Simulation summary

With r2SCAN, we obtain for niobium pyrophosphate (NbP$_2$O$_7$) [Pca2$_1$, no. 29] a unit cell volume (40 atoms) of 581.2 Å³.
With r²SCAN+U, we obtain for W$_2$CrYO$_8$ [P2/c, no. 13] a volume of the unit cell (24 atoms) of 281.8 Å³ and a volume per atom of 11.74 Å³.
With SevenNet-0 (machine-learned potential), we obtain for ZrErC$_2$ [R-3m, no. 166] a unit cell volume (hexagonal axes) of 174.9 Å³ and a number of formula units Z of 3.
With SevenNet-0 (machine-learned potential), we obtain for Al$_3$Rh$_2$Mn$_3$ [P-6m2, no. 187] a unit cell volume (Z = 1) of 123.3 Å³.
With PBE, we obtain for Ca2TiPtO6 [C2/m] a volume of the unit cell of 231.2 Å³ and a number of formula units Z of 2.
Calculations on PbHgCs$_2$Se$_4$ [I-4, no. 82] with PBEsol yield a unit cell volume (Z = 2) of 577.8 Å³.
With HSE06, we obtain for WCdMg$_2$O$_6$ [P-1, no. 2] a volume of the unit cell (20 atoms) of 238.4 Å³.
Calculations on GaLi$_2$NaP$_2$ [P-4m2, no. 115] with r²SCAN+rVV10 yield a cell volume V (Z = 2) of 204.5 Å³ and a volume per atom of 17.04 Å³.
Calculations on Ti$_3$MnO$_8$ [P-4m2, no. 115] with r2SCAN yield a unit cell volume (12 atoms) of 133.6 Å³.
Calculations on InAg$_2$Ba [P6$_3$/mmc, no. 194] with r2SCAN yield a conventional cell volume of 231.2 Å³, a number of formula units Z of 2 and a volume per atom of 28.90 Å³.
Calculations on PtMo$_2$Ti$_3$ [P4/mmm, no. 123] with optPBE-vdW yield a volume of the unit cell of 95.66 Å³ and a number of atoms in the cell of 6.
Calculations on Ca20Si8O33(CO3)3 [P1] with r2SCAN yield a cell volume (73 atoms) of 969.4 Å³ and a volume per atom of 13.28 Å³.
With r²SCAN+rVV10, we obtain for K3AsSe3 [P213] a conventional cell volume of 894.6 Å³, a number of formula units Z of 4 and a volume per atom of 31.95 Å³.
With PBEsol, we obtain for BeCs$_4$P$_2$ [R-3m, no. 166] a unit-cell volume (hexagonal axes) of 810.2 Å³ and a number of formula units Z of 3.
Calculations on InTiB [R-3m, no. 166] with r2SCAN yield a unit cell volume (hexagonal axes, Z = 6) of 261.9 Å³ and a volume per atom of 14.55 Å³.
With LDA, we obtain for Pt2CuAl [P4/mmm] a unit-cell volume of 53.23 Å³, a number of formula units Z of 1 and a volume per atom of 13.31 Å³.
Calculations on VTiMnS$_4$ [Cm, no. 8] with PET-OMat-S (machine-learned potential) yield a cell volume V (Z = 2) of 220.5 Å³.
With r2SCAN, we obtain for SnMgI$_4$ [P2/m, no. 10] a unit cell volume of 240.4 Å³, a number of atoms in the cell of 6 and a volume per atom of 40.06 Å³.
With PBEsol, we obtain for InAlAsBi [Pmmn, no. 59] a conventional cell volume of 191.2 Å³ and a number of formula units Z of 2.
With PBEsol, we obtain for Ba3Ti2O7 [Imm2] a cell volume (Z = 2) of 336.0 Å³.
Calculations on SnGeO$_2$ [P4/nmm, no. 129] with rVV10 yield a volume of the unit cell of 135.3 Å³, a number of formula units Z of 2 and a volume per atom of 16.92 Å³.
With MACE-MPA-0 (machine-learned potential), we obtain for ZnPdAu$_3$Co$_3$ [P4mm, no. 99] a unit-cell volume (8 atoms) of 117.1 Å³.
Calculations on SnHfO$_4$ [R-3m, no. 166] with MACE-MPA-0 (machine-learned potential) yield a unit cell volume (hexagonal axes, 18 atoms) of 198.8 Å³ and a volume per atom of 11.04 Å³.
Calculations on Ni$_3$Li$_4$O$_3$F$_4$ [I4/mmm, no. 139] with PBE+U yield a unit cell volume of 249.2 Å³, a number of atoms in the cell of 28 and a volume per atom of 8.900 Å³.